With DFT (r2SCAN), we obtain for BaTi₂O₅ (C2/m, monoclinic) an electron effective mass of 0.96 m0.
Calculations on C12H12BiBr3N2 (P-1) with r2SCAN+rVV10 yield an electron effective mass of 1.90 m0.